r²SCAN predicts that CaIrGe (space group P21/c) has a density of states at the Fermi level with spin-orbit coupling of 0.33 per eV per atom. HSE06 gives CsRbTeF6 (space group P3) a theoretical bandgap energy of 6.3 eV. r²SCAN+rVV10 with HSE06 band edges predicts that F on the S site in rhombohedral Bi₂TeS₂ (space group R3m, No. 160) (at (0, 0, 0.83) on Wyckoff site 3a, growth optimized to form this defect) has a defect formation energy with EF halfway between the VBM and CBM of 0.21 eV. r²SCAN+rVV10 predicts that monoclinic C₃H₃NOS₂ (space group P2₁/c, No. 14) has a minimum hydrogen–nitrogen bond distance d_min of 1.03 Å, a minimum carbon–hydrogen bond distance d_min of 1.09 Å, a minimum carbon–oxygen bond distance d_min of 1.22 Å, a minimum carbon–nitrogen bond distance d_min of 1.36 Å and a minimum carbon–sulfur bond distance d_min of 1.65 Å. r²SCAN gives rhombohedral K₆SbF₁₂ (space group R3̄, No. 148) a magnetization of 0.030 T and a P(EF) of -100 %. MS0 gives a neutral Co self-interstitial in rhombohedral HfCoNiSi₃ (space group R3m, No. 160) (cell size N_atoms = 24) a mean density of states in a window of roughly ±0.4 eV centred on EF of 0.312 states/eV per atom. r²SCAN+rVV10 with HSE06 band edges predicts that Pca21 ZrO2(110) on R-3m KPrS2(10-14) (remark: 4f levels left out) has a valence band offset ΔEv (positive if lower in KPrS₂) of -1.96 eV and a conduction band offset ΔEc (positive if lower in KPrS₂) of 0.470 eV. r²SCAN+U gives monoclinic Li₂MnO₃ an effective hole mass along a direction 2° from the a axis of 9.7 mₑ and a hole effective mass along b of 13 mₑ. r²SCAN+rVV10 predicts that rhombohedral La₆SeCl₈ (space group R3̄, No. 148) has a 3p orbital population per Cl atom (occupied states) of 5.2 and a centre of gravity of the occupied Cl 3p states with respect to the Fermi energy of -6.11 eV. r²SCAN+rVV10 gives trigonal Ta₂C(0001) deposited on hexagonal Ru(101̄1), lattice match 3 a work of separation W_sep of 6.22 J m⁻², a shortest nearest-neighbor distance across the interface of 2.43 Å and a contact potential difference of -0.0147 eV. r²SCAN gives tetragonal Cu₈P (space group I4/mmm, No. 139) a dNN(Cu–Cu) of 2.52 Å and a minimum copper–phosphorus bond distance d_min of 2.53 Å. r²SCAN + SOC predicts that tetragonal TiNi₉In₂ (space group P4/mmm, No. 123) has an orbital magnetic moment of titanium with spins along c of -0.002 μB and an orbital moment per Ti atom (M ∥ a) of -0.002 μB. r²SCAN gives orthorhombic Mg₂Pd₂Zn (space group Immm, No. 71) an average Bader charge of Mg of 1.56 e, an average Bader charge of Pd of -1.58 e and an average Bader charge of Zn of 0.05 e. r²SCAN gives tetragonal BeCdSi₂As₄ (space group I4̄, No. 82) a volumetric mass density of 4.635 g cm⁻³, a mean nearest-neighbour (NN) spacing of 2.358 Å, a lattice parameter a of 5.595 Å, a c-axis lattice parameter of 10.93 Å and a mean bond length between the Be site and its 4 nearest neighbours of 2.308 Å. r²SCAN gives tetragonal CaLa₂Pt₄Ge₃ (space group P4̄m2, No. 115) an imaginary part of the dielectric constant due to interband transitions at 3 eV of 9.9 and an imaginary part of the dielectric constant due to interband transitions at 5 eV of 8.1. HSE06 + SOC gives p-type transport in orthorhombic SZO (SrZrO₃) (space group Cmcm, No. 63) a S at carrier concentration 1e+18 cm⁻³ and T = 600 K of 785 μV/K, a S at carrier concentration 1e+19 cm⁻³ and T = 600 K of 587 μV/K, a S at carrier concentration 1e+20 cm⁻³ and T = 600 K of 390 μV/K and a S at carrier concentration 1e+21 cm⁻³ and T = 600 K of 207 μV/K. r²SCAN+U predicts that monoclinic CoTiNb₂O₈ (space group C2, No. 5) has a cell volume per atom of 11 Å³/atom. LDA gives Ca2LaNbO6 (space group R3) (-2% biaxial strain in the (0001) plane) a strain energy Es of 9.266 meV atom⁻¹ and an average in-plane normal stress (+ tensile, − compressive) of -5.366 GPa. r²SCAN predicts that hexagonal Zr₂AsTe (space group P6₃/mmc, No. 194) has an unscreened Drude plasma frequency ħω_p of 3.87 eV, a minimum Drude plasma frequency over polarization directions of 2.83 eV, a lowest volume plasmon energy Ep of 18.09 eV, an absorptance averaged over the solar spectrum in the opaque limit of 49 %, a daylight transmittance of a 10 nm film of 37 % and a spectral width of the hyperbolic regime of 0.00 eV. r²SCAN shifted to the HSE06 gap predicts that K4UO2(CO3)3 (space group C2/c) has a RI (long-wavelength limit) of 1.63, an electronic part of the relative permittivity (εel) of 2.66, a refractive index at 589 nm of 1.65, a birefringence in the long-wavelength limit of 0.097, a birefringence Δn at 589 nm of 0.110 and an Abbe number (νd) of 38. HSEsol gives wurtzite-derived zinc silicon nitride a theoretical bandgap energy of 4.8 eV. r²SCAN predicts that monoclinic Ac(SO₄)F (space group C2/m, No. 12) has an energy above the convex hull of 42 meV atom⁻¹, a cohesive energy of 5.42 eV/atom, a volumetric mass density of 4.77 g cm⁻³ and a formation enthalpy with spin-orbit coupling of -2.747 eV/atom. r²SCAN predicts that Al₂O₃ covered by crystalline RhRu, interfacial oxygen 4.5 nm⁻² (remark: a learned potential made the glass; this method failed its lab check) has an effective workfunction Φ_eff of 5.678 eV. HSE06+D3(BJ) predicts that a sheet of Mo2ReSSe5 (space group Cm) (1 layer) has a theoretical bandgap energy of 0.0 eV.